First-principles data

Li2CeO3 [Cmmm] by r²SCAN -> electron effective mass m* 30.00 mₑ
SnMgKRbTe$_{4}$ [I222] by PBEsol -> electron effective mass m* 0.34 mₑ
Y(SeO4)Cl [C2/m] by r²SCAN -> electron effective mass m* 1.50 mₑ
Rb2LaYO4 [P2/m] by TASK (remark: doubtful) -> electron effective mass m* 0.67 mₑ
Bi$_{6}$ScNb$_{3}$O$_{18}$ (bismuth scandium niobium oxide) [P1] by r²SCAN -> electron effective mass m* 1.30 mₑ
K$_{2}$PS$_{5}$ [P-1] by r2SCAN+rVV10 -> electron effective mass m* 2.60 mₑ
zinc hexafluorostannate [Fm-3m] by r²SCAN -> electron effective mass m* 0.47 mₑ
HgB$_{2}$C$_{8}$N$_{8}$ [P-3m1], pressurized to 0.5 GPa by r2SCAN+rVV10 -> electron effective mass m* 1.30 mₑ
Ge$_{2}$S$_{3}$H$_{2}$ [R-3], ε$_{biax}$ = -0.75% in the (0001) plane by rev-vdW-DF2 -> electron effective mass m* 0.70 mₑ
NbSeSH [R3m], 1 + 1 superlattice by rVV10 -> electron effective mass m* 0.73 mₑ
zinc-blende beryllium telluride, +2.4% [110] uniaxial strain by r²SCAN -> electron effective mass m* 0.37 mₑ
Bi$_{4}$S$_{3}$OCl$_{4}$ [P3m1] by LDA (remark: doubtful) -> electron effective mass m* 0.73 mₑ
beta-K2SO4-type barium orthosilicate by r²SCAN -> electron effective mass m* 0.75 mₑ
GeB$_{4}$O$_{7}$ [Pmn2$_{1}$] by r²SCAN -> electron effective mass m* 0.91 mₑ
Tl$_{3}$ClBr$_{2}$ [P-3m1] by PBEsol (remark: doubtful) -> electron effective mass m* 0.30 mₑ
RbTl$_{2}$Rh$_{3}$F$_{12}$ (rubidium thallium rhodium fluoride) [R-3m] by r²SCAN -> electron effective mass m* 3.80 mₑ
Rb2KBP2 [C2/c] by r2SCAN+rVV10 -> electron effective mass m* 0.64 mₑ
C$_{6}$H$_{23}$N$_{3}$NiO$_{7}$Se [P-1] by r2SCAN+rVV10 -> electron effective mass m* 3.39 mₑ
1T-hafnium disulphide, +2% [0001] uniaxial strain by vdW-DF-C09 -> electron effective mass m* 0.51 mₑ
Cs3AgS2 [R-3c] by r2SCAN+rVV10 -> electron effective mass m* 0.46 mₑ
C2H6O6 [P21/c], at 6 GPa by r2SCAN+D3(BJ) (remark: doubtful) -> electron effective mass m* 4.06 mₑ
ordered MgSn$_{0.5}$Ge$_{0.5}$O$_{3}$ [R3] by r²SCAN -> electron effective mass m* 0.33 mₑ
RbLiPdF$_{6}$ (rubidium lithium palladium fluoride) [P312] by r²SCAN (remark: doubtful) -> electron effective mass m* 6.75 mₑ
RbKZrF$_{6}$ (rubidium potassium zirconium fluoride) [P-31c] by r²SCAN -> electron effective mass m* 1.90 mₑ
RbCdSbBr6 [No. 149] by r2SCAN+rVV10 -> electron effective mass m* 1.10 mₑ
FeTl$_{2}$Cl$_{2}$F$_{2}$ [C2/m] by r2SCAN+U+rVV10 -> electron effective mass m* 0.42 mₑ
Rb3La2YSe6 [C2/m] by r2SCAN+rVV10 -> electron effective mass m* 0.62 mₑ
Ba3Mn2ZrO9 [P63/mmc] by r2SCAN+U -> electron effective mass m* 19.00 mₑ
ordered Ba$_{0.5}$Sr$_{0.5}$BF$_{5}$ [Imm2] by PBEsol -> electron effective mass m* 0.54 mₑ
La3Tc2O10 [C2/m] by r²SCAN -> electron effective mass m* 3.80 mₑ
Ba$_{2}$ZrPdO$_{6}$ (barium zirconium palladium oxide) [Fm-3m] by PBEsol (remark: doubtful) -> electron effective mass m* 0.38 mₑ
PbK$_{2}$Te$_{3}$O$_{12}$ [R-3m] by r²SCAN -> electron effective mass m* 0.36 mₑ